compound, functional, average phonon frequency of the Tb atoms [cm⁻¹], average phonon frequency of the O atoms [cm⁻¹], average phonon frequency of the H atoms [cm⁻¹]
monoclinic terbium oxyhydroxide, r2SCAN meta-GGA, 147, 400, 1575